tetragonal Ta4ReC4 in #87, pair: Re Ta | a learned potential | cost of the cheapest exchange of two atoms by a learned potential, in cells that it relaxed and DFT didn't 1.18 eV | height of the lowest other order in the smallest cells, or in any if it lies clearly below the crystal, by a learned potential, in cells that it relaxed and DFT didn't 129 meV per atom